With r2SCAN, we obtain for AgPd3AuSn (P1) a volume of the unit cell of 99.49 Å³, a number of atoms in the cell of 6 and a volume per atom of 16.58 Å³.
Calculations on β-antimony(III) telluride with PBE+D3 yield a conventional cell volume (20 atoms) of 661.9 Å³ and a volume per atom of 33.09 Å³.
With r2SCAN, we obtain for Cu2HgSiSe2S2 (C2) a cell volume of 332.6 Å³ and a number of atoms in the cell of 16.
Calculations on BiSbSeTe2 (R-3m) with MACE-MPA-0+D3(BJ) (machine-learned potential) yield a unit cell volume (hexagonal axes) of 930.3 Å³ and a number of formula units Z of 6.
Calculations on Pd2CuGa (P4/mmm) with HSE12s yield a volume of the unit cell (4 atoms) of 55.53 Å³ and a volume per atom of 13.88 Å³.
With PBEsol+D3(BJ), we obtain for BaAg2 (P6/mmm) a unit cell volume of 79.51 Å³, a number of formula units Z of 1 and a volume per atom of 26.50 Å³.
Calculations on Mg2LaNbO6 (I4/m) with r2SCAN yield a volume of the unit cell (20 atoms) of 277.3 Å³.
Calculations on Au5Ge3F (P1) with r2SCAN yield a volume of the unit cell (Z = 8) of 1357 Å³ and a volume per atom of 18.85 Å³.
Calculations on Ti2MoGe2 (P4/mbm) with rMS-RPBEl yield a volume of the unit cell (Z = 2) of 155.9 Å³.
With r2SCAN+U, we obtain for CuCoF3 (Pmn2_1) a cell volume (10 atoms) of 123.2 Å³.
With LDA, we obtain for CaC2-type potassium dioxide a conventional cell volume (Z = 2) of 89.16 Å³.
Calculations on BaCaTi2O6 (Amm2) with SevenNet-l3i5 (machine-learned potential) yield a cell volume V of 253.9 Å³ and a number of atoms in the cell of 20.
Calculations on hexagonal niobium diboride with r2SCAN+D4 yield a cell volume V of 27.45 Å³, a number of formula units Z of 1 and a volume per atom of 9.150 Å³.
With PBE, we obtain for Be10ZnCdO12 (P1) a cell volume (24 atoms) of 194.6 Å³ and a volume per atom of 8.108 Å³.
With PET-OMat-S (machine-learned potential), we obtain for BaPCl (I4mm) a volume of the conventional unit cell (Z = 2) of 201.0 Å³.
Calculations on BaMg2Au3 (Cmcm) with r2SCAN yield a volume of the conventional unit cell (Z = 4) of 577.0 Å³.